Calculated properties

Calculations on AgGaAl5 (P4/mmm) with hybrid DFT (HSE06) yield a unit cell volume (7 atoms) of 124.7 Å³ and a volume per atom of 17.82 Å³.
Calculations on Ca4Bi2O9 (P-3c1) with hybrid DFT (HSE06) yield a conventional cell volume of 431.7 Å³, a number of formula units Z of 2 and a volume per atom of 14.39 Å³.